DFT results

Compound	Space group	Method	Result
Ba1 Bi1 Nb1 O6 Sr1	P222	r²SCAN	nearest-neighbour Nb–O distance 1.94 Å; nearest-neighbour Bi–O distance 2.18 Å; nearest-neighbour Sr–O distance 2.48 Å; nearest-neighbour Ba–O distance 2.74 Å
Rb2Y2Te3Se	P3m1	r2SCAN+rVV10	nearest-neighbour Y–Se distance 2.93 Å; nearest-neighbour Y–Te distance 3.08 Å; nearest-neighbour Rb–Se distance 3.46 Å; nearest-neighbour Rb–Te distance 3.59 Å
As4 Ca2 Y1 Zr1	P2/m	r²SCAN	nearest-neighbour Zr–As distance 2.77 Å; nearest-neighbour Y–As distance 2.87 Å; nearest-neighbour Ca–As distance 2.93 Å
ordered Ga0.5Al0.5Sb	P-4m2	r2SCAN+rVV10	nearest-neighbour Ga–Sb distance 2.65 Å; nearest-neighbour Al–Sb distance 2.66 Å
ZnGa2Te2Se2	C2	r2SCAN+rVV10	nearest-neighbour Ga–Se distance 2.44 Å; nearest-neighbour Zn–Se distance 2.49 Å; nearest-neighbour Ga–Te distance 2.60 Å
YI2F	Immm	r2SCAN+rVV10	nearest-neighbour Y–F distance 2.16 Å; nearest-neighbour Y–I distance 3.03 Å
B1 In2 N1 Ti4	P-3m1	r²SCAN	nearest-neighbour Ti–N distance 2.11 Å; nearest-neighbour Ti–B distance 2.17 Å; nearest-neighbour Ti–In distance 3.01 Å
Co1 Rh2 Ti3	P4/mmm	r²SCAN	nearest-neighbour Ti–Co distance 2.60 Å; nearest-neighbour Ti–Rh distance 2.66 Å